| Formula | Space group | Functional | Remark | Result |
|---|---|---|---|---|
| amorphous Ni55P23Ta17W5 | - | r2SCAN | a learned potential made the glass | electronic density of states at the Fermi energy 0.60 per eV per atom; bare band specific-heat coefficient γ$_{b}$ 1.7 ×10⁻⁴ k_B/K per atom |
| orthorhombic cesium ytterbium gallium sulfide CsYbGaS$_{3}$ | Cmcm | r²SCAN+rVV10 | - | energy above the convex hull 72 meV atom⁻¹; energy of cohesion 4.17 eV per atom; DOS at E$_{F}$ 0.55 per eV per atom; bare linear specific-heat coefficient γ$_{b}$ 7.68 mJ/(mol K²); ρ 4.79 g/cc; energy of formation including the spin-orbit interaction -1.617 eV per atom |